Simulation summary

At the PBE+U level, KCr$_{3}$As$_{5}$O$_{19}$ (Cm) (remark: another spin order may be lower) shows a magnetic moment of 5.99 μB/formula unit.

At the r²SCAN+rVV10 level, Sm$_{10}$Te$_{19}$ (samarium telluride) (P4$_{2}$/n) (remark: 4f moments left out) shows a magnetic moment of 0.00 μB/formula unit.

According to r²SCAN+rVV10, Ti$_{2}$SnO$_{6}$ (titanium tin oxide) (P6$_{3}$/mcm) has a magnetic moment of 0.00 μB/formula unit.

At the r²SCANh level, GaMoO4 (I41md) shows a magnetic moment of 0.00 μB/formula unit.

At the HSE06+D3 level, CsPrCdTe$_{3}$ (cesium praseodymium cadmium telluride) (Cmcm) (remark: 4f moments left out) shows a magnetic moment of 0.00 μB/formula unit.

At the DFT-r2SCAN level, Li$_{2}$Sc$_{2}$TiRu$_{3}$O$_{12}$ (P1) (remark: another spin order may be lower) shows a magnetic moment of 6.0 μB/formula unit.

At the DFT-PBEsol level, LiYPtSn intermetallic (F-43m) shows a magnetic moment of 0.00 μB/formula unit.

According to OFR2, Hg2MnZnS2Se2 (P1) has a magnetic moment of 0.00 μB/formula unit.